## Ga2Al2Sr [P-3m1]
WC results
density of states within about 0.2 eV of the Fermi level: 0.491 states/eV per atom

## Cu2LaCs3Te4 [C2/m]
r2SCAN+rVV10 results
density: 5.11 g/cm³
energy above competing phases: 8 meV/atom
cohesive energy: 3.62 eV/atom

## Na3Ni5O10Br2 [P1]
r2SCAN+rVV10 results
formation energy: -1.21 eV per atom

## ReNa3O2N2 [Fmm2]
an optimally tuned hybrid (PBE-based, with a spin-orbit correction) results
computed excess of the least direct gap over the band gap, by the optimally tuned hybrid: 0.00 eV

## Ta5C2PS2 [P3m1]
r2SCAN+rVV10 results
density: 11.21 g/cm³
energy above competing phases: 24 meV/atom
cohesive energy: 7.62 eV/atom
states at Fermi level: 0.22 per eV per atom

## NbVTa2C2 [P3m1]
optB88-vdW results
density of states within about 0.2 eV of the Fermi level: 0.391 states/eV per atom

## GaIn2N3 [P-3m1]
HSE06@PBE results
computed smallest direct gap: 1.633 eV

## Cd3Zn2(PO4)2 [P21/c]
r2SCAN+rVV10 with independent particles and HSE06's gap results
electronic permittivity by independent particles: 4.63
spread of the onset of absorption between polarisations: 0.10 eV
limiting solar efficiency of a film 500 nm thick: 13.7 %
absorption coefficient at 589 nm: 0.00 per μm

## RbOH·3H2O [Amm2]
r2SCAN+rVV10 results
density: 2.48 g/cm³
energy above competing phases: 14 meV/atom
cohesive energy: 3.58 eV/atom

## Sr2CrRuO6 [R-3]
r2SCAN+U results
density: 5.99 g/cm³
energy above competing phases: -69 meV/atom

## V2TiO7 [P21/m]
HSE06 hybrid DFT results
computed least direct gap: 3.64 eV

## Au2Mo [P6/mmm]
r2SCAN meta-GGA results
largest atomic moment: 1.79 μB
magnetisation: 0.00 T
size of the spin polarisation at Fermi level: 0.0 %
lead of parallel spins over the best other order: -99.5 meV per magnetic atom